DFT results

## O12 Pu1 Ta4 (I4/mmm, no. 139)
DFT-r2SCAN results
nearest neighbours (Ta–O): 1.94 Å
nearest neighbours (Pu–O): 2.39 Å

## Al1 Ca8 Sn2 (Immm, no. 71)
DFT-r2SCAN results
nearest neighbours (Ca–Al): 3.08 Å
nearest neighbours (Ca–Sn): 3.36 Å
nearest neighbours (Ca–Ca): 3.44 Å

## Gd1 S2 Tl1 (R-3m, no. 166)
r²SCAN+rVV10 results
nearest neighbours (Gd–S): 2.77 Å
nearest neighbours (Tl–S): 3.22 Å

## FrAg2CuSe2 (C2/m)
r²SCAN+rVV10 results
nearest neighbours (Cu–Se): 2.26 Å
nearest neighbours (Ag–Se): 2.51 Å
nearest neighbours (Fr–Se): 3.67 Å

## Cu2PuO6 (P-1)
r²SCAN+U+rVV10 results
nearest neighbours (Pu–O): 1.75 Å
nearest neighbours (Cu–O): 1.85 Å

## Ag6 Pd12 Se1 (R-3, no. 148)
DFT-r2SCAN results
nearest neighbours (Pd–Pd): 2.78 Å
nearest neighbours (Pd–Ag): 2.79 Å
nearest neighbours (Pd–Se): 2.79 Å

## Ba2AlSn3 (Cm)
DFT-r2SCAN results
nearest neighbours (Al–Sn): 2.75 Å
nearest neighbours (Sn–Sn): 2.91 Å
nearest neighbours (Ba–Sn): 3.48 Å

## B2 In1 Ru5 Y2 (P4/mbm, no. 127)
DFT-r2SCAN results
nearest neighbours (Ru–B): 2.21 Å
nearest neighbours (Y–B): 2.77 Å
nearest neighbours (Ru–In): 2.78 Å

## Au1 Ga2 Pd8 (Immm, no. 71)
DFT-r2SCAN results
nearest neighbours (Pd–Ga): 2.55 Å
nearest neighbours (Pd–Pd): 2.70 Å
nearest neighbours (Pd–Au): 2.74 Å

## La2AcO4Br (P4/mmm)
DFT-r2SCAN results
nearest neighbours (La–O): 2.31 Å
nearest neighbours (Ac–O): 2.60 Å
nearest neighbours (La–Br): 3.70 Å

## Zr4AuC2S (P-6m2)
DFT-r2SCAN results
nearest neighbours (Zr–C): 2.32 Å
nearest neighbours (Zr–S): 2.67 Å
nearest neighbours (Zr–Au): 2.96 Å

## F5 Ta1 (Pnma, no. 62)
r²SCAN+rVV10 results
nearest neighbours (Ta–F): 1.83 Å